cotunnite hafnium oxide, carbon incorporated on the oxygen sublattice, site 4c at 0.48 0.25 0.84 | DD-RSH-CAM (remark: further charges may be stable) | transition level above valence band (-1/-2): 3.62 eV | transition level below conduction band (-1/-2): 2.05 eV
copper thiophosphate (space group Pmn21, orthorhombic), copper self-interstitial | DD-RSH-CAM | transition level above valence band (+1/-1): 2.02 eV | transition level below conduction band (+1/-1): 0.56 eV
monoclinic gallium oxide, fluorine interstitial | HSE06 | transition level above valence band (+3/+2): 0.46 eV | transition level below conduction band (+3/+2): 3.74 eV | transition level above valence band (+2/+1): 1.00 eV | transition level below conduction band (+2/+1): 3.21 eV | transition level above valence band (+1/-1): 1.91 eV | transition level below conduction band (+1/-1): 2.30 eV
zirconia (space group P42/nmc, tetragonal), aluminum incorporated on the zirconium sublattice | HSE06 (remark: further charges may be stable) | transition level above valence band (+1/-1): 1.56 eV | transition level below conduction band (+1/-1): 4.16 eV
Al7BN8 (space group Cm, monoclinic), nitrogen monovacancy, site 2a at 0.42 0 0.67 | r²SCAN with HSE06 band edges | transition level above valence band (0/-1): 4.55 eV | transition level below conduction band (0/-1): 0.54 eV
SrGa2O4 (space group P21/c), O vacancy, site 4e at 0.45 0.14 0.47 | HSE06 (remark: further charges may be stable) | transition level above valence band (+2/0): 2.36 eV | transition level below conduction band (+2/0): 2.21 eV
brannerite-type magnesium metavanadate (space group C2/m, monoclinic), oxygen self-interstitial | r²SCAN with HSE06 band edges | transition level above valence band (+1/0): 1.49 eV | transition level below conduction band (+1/0): 2.66 eV | transition level above valence band (0/-2): 2.89 eV | transition level below conduction band (0/-2): 1.26 eV
Al2ZnGeN4 (space group I-42m, tetragonal), indium incorporated on the zinc sublattice | r²SCAN with HSE06 band edges | transition level above valence band (+1/0): 4.18 eV | transition level below conduction band (+1/0): 0.05 eV
AgBS2 (space group R3c, rhombohedral), sulfur on the boron site | r²SCAN with HSE06 band edges | transition level above valence band (0/-1): 1.27 eV | transition level below conduction band (0/-1): 1.77 eV
Ta2Cu3Tl3S8 (space group C2, monoclinic), magnesium incorporated on the copper sublattice, site 4c at 0.13 0.25 0.68 | DD-RSH-CAM (remark: further charges may be stable) | transition level above valence band (+1/0): 2.64 eV | transition level below conduction band (+1/0): 0.46 eV | transition level above valence band (0/-1): 2.94 eV | transition level below conduction band (0/-1): 0.16 eV
ordered Ga0.75Al0.25Sb (space group P-43m, cubic), aluminum monovacancy | r²SCAN+rVV10 with HSE06 band edges (remark: further charges may be stable) | transition level above valence band (-1/-2): 0.30 eV | transition level below conduction band (-1/-2): 0.76 eV | transition level above valence band (-2/-3): 0.49 eV | transition level below conduction band (-2/-3): 0.57 eV
InBiS3 (space group Pnma, orthorhombic), fluorine incorporated on the sulfur sublattice, site 4c at 0.5 0.25 0.12 | HSE06 | transition level above valence band (+1/0): 2.17 eV | transition level below conduction band (+1/0): 0.00 eV
beta-magnesium pyrophosphate, hydrogen interstitial | r²SCAN with HSE06 band edges | transition level above valence band (+1/-1): 4.35 eV | transition level below conduction band (+1/-1): 3.15 eV
Zn2HgS3 (space group Fdd2, orthorhombic), lithium incorporated on the mercury sublattice | DD-RSH-CAM | transition level above valence band (+1/-1): 0.53 eV | transition level below conduction band (+1/-1): 2.07 eV
La0.1818Si0.1818O0.6364 glass, fluorine interstitial, mean over sites | HSE06 (remark: this method failed its lab check; a learned potential made the glass; the carrier often lies away from the defect) | transition level above valence band (0/-1): 1.04 eV | transition level below conduction band (0/-1): 4.79 eV
4H-SiC (space group P63mc), vacancy of C next to a vacancy of Si | HSE06 | transition level above valence band (+1/0): 1.03 eV | transition level below conduction band (+1/0): 2.11 eV | transition level above valence band (0/-1): 1.98 eV | transition level below conduction band (0/-1): 1.16 eV | transition level above valence band (-1/-2): 2.33 eV | transition level below conduction band (-1/-2): 0.81 eV
Sr4As2O (space group I4/mmm, tetragonal), oxygen self-interstitial | HSE06 (remark: further charges may be stable) | transition level above valence band (0/-2): 0.85 eV | transition level below conduction band (0/-2): 0.98 eV
IGZO (space group P2/m, monoclinic), zinc on the gallium site paired with tin incorporated on the gallium sublattice, an ordered alloy | PBE0 | transition level above valence band (+1/0): 0.56 eV
ordered Mg0.5Cd0.5Te (space group P3m1, trigonal), fluorine incorporated on the tellurium sublattice, site 1b at 1/3 2/3 0.12 | r²SCAN+rVV10 with HSE06 band edges | transition level above valence band (+1/-1): 1.57 eV | transition level below conduction band (+1/-1): 0.65 eV
TiZr3Sr4O12 (space group P-1, triclinic), zirconium on the strontium site, site 2i at 0.5 0.98 0.74 | r²SCAN with HSE06 band edges (remark: further charges may be stable) | transition level above valence band (+2/+1): 3.79 eV | transition level below conduction band (+2/+1): 0.44 eV
ordered Hg0.5Cd0.5Te (space group P-4m2, tetragonal), nitrogen incorporated on the tellurium sublattice | r²SCAN+rVV10 with HSE06 band edges | transition level above valence band (0/-1): 0.02 eV | transition level below conduction band (0/-1): 0.70 eV
CaMgB14 (space group Imma), interstitial H | r²SCAN with HSE06 band edges | transition level above valence band (+1/0): 1.74 eV | transition level below conduction band (+1/0): 0.03 eV
Al3AgAs2Te2 (space group P-4m2, tetragonal), nickel incorporated on the aluminum sublattice, site 1d at 0 0 0.5 | HSE06 (remark: further charges may be stable) | transition level above valence band (-1/-2): 1.11 eV | transition level below conduction band (-1/-2): 0.43 eV
RuVAs (space group F-43m, cubic), germanium incorporated on the arsenic sublattice | r²SCAN with HSE06 band edges | transition level above valence band (0/-1): 0.01 eV | transition level below conduction band (0/-1): 1.16 eV